Computed values

Within HSE06, with the vacuum from r²SCAN, the (110) face of monazite-type LaAsO₄ [P2₁/c] is found to have a surface ionisation energy by HSE06 at the most stable face of 8.45 eV.